DFT results

ZrSnSe4 (#10) by DFT-LDA -> volume of the conventional unit cell 149.3 Å³, number of formula units Z 1, volume per atom 24.88 Å³
Ru2RhAl3 (#65) by PET-OMat-S (machine-learned potential) -> volume of the conventional unit cell (12 atoms) 162.3 Å³
Y2AgNiO5 (#71) by r2SCAN+U -> volume of the conventional unit cell (Z = 2) 244.4 Å³, volume per atom 13.58 Å³
Sn3Se2S4 (#2) by PET-OMAD-S+D3(BJ) (machine-learned potential) -> volume of the conventional unit cell 197.4 Å³, number of atoms in the cell 9